Computed values

At the r²SCAN level, Zr$_{3}$Co$_{4}$Si$_{4}$ (I4/mmm) shows a total magnetic moment per formula unit of 0.00 μB.
According to r²SCAN, YbFe$_{3}$NiSb$_{12}$ (R$\bar{3}$) has a magnetic moment of 0.00 μB per formula unit.
At the r²SCAN+rVV10 level, Ti5Te4 (I4/m) shows a total magnetic moment of 0.00 μB per formula unit.
At the r²SCAN level, ScFeSb (P6$_{3}$mc) (remark: another spin order may be lower) shows a magnetic moment of 1.90 μB/formula unit.
At the r²SCAN+rVV10 level, K$_{3}$WP$_{3}$ (P2$_{1}$3) shows a total magnetic moment of 0.00 μB/formula unit.
At the r²SCAN level, BeCN$_{2}$ (Pmma) shows a magnetic moment of 0.00 μB per formula unit.
According to LDA, Ir$_{2}$Co$_{7}$Ni (P3m1) (remark: another spin order may be lower) has a total spin moment of 11.42 μB per formula unit.
According to r²SCAN, Yb$_{4}$Hf$_{3}$O$_{12}$ (P$\bar{1}$) has a total spin moment of 0.00 μB per formula unit.
At the r²SCAN+rVV10 level, HfTe4 (Cccm) shows a magnetic moment of 0.00 μB/formula unit.
According to r²SCAN+rVV10, KLi2CeSb2 (P-3m1) has a total spin moment of 0.00 μB per formula unit.
According to GGA-PBEsol, YCoNi$_{4}$ (Cmmm) has a total magnetic moment per formula unit of 2.64 μB.
At the r²SCAN level, LiAg$_{3}$Rh$_{2}$O$_{6}$ (C2/m) (remark: another spin order may be lower) shows a magnetic moment per formula unit of 2.00 μB.
According to r²SCAN+rVV10, Cs$_{2}$ZnTiSe$_{4}$ (C222) has a total spin moment of 0.00 μB/formula unit.
According to LDA, AgRu (P4/mmm) (remark: doubtful) has a total magnetic moment of 0.00 μB per formula unit.
At the r²SCAN level, K$_{4}$CuO$_{4}$ (P$\bar{1}$) shows a total magnetic moment per formula unit of 0.00 μB.
According to r²SCAN+rVV10, LiNdSe$_{2}$ (R$\bar{3}$m) (remark: 4f moments left out) has a net moment per formula unit of 0.00 μB.
At the r²SCAN+D4 level, niobium dioxide bromide (Pbcm) shows a net moment of 0.00 μB/formula unit.
At the r²SCAN+U+rVV10 level, CuClF (Pmmn) shows a total spin moment of 0.00 μB per formula unit.
At the r²SCAN+U level, Li$_{4}$Fe$_{3}$VO$_{8}$ (Cmm2) shows a magnetic moment per formula unit of 0.00 μB.
According to HSE, Na$_{4}$CaP$_{14}$ (R$\bar{3}$) has a magnetic moment of 0.00 μB/formula unit.
At the r²SCAN level, LaCoC (P6$_{3}$/mmc) shows a net magnetic moment of 0.00 μB/formula unit.
According to r²SCAN+rVV10, vanadium disulfide (Fmm2) has a net moment per formula unit of 0.00 μB.
According to r²SCAN, Cd$_{2}$BeO$_{3}$ (P6$_{3}$mc) has a total spin moment of 0.00 μB/formula unit.
According to r²SCAN, ScNiPdSi$_{3}$ (I4/mmm) has a magnetic moment of 0.00 μB/formula unit.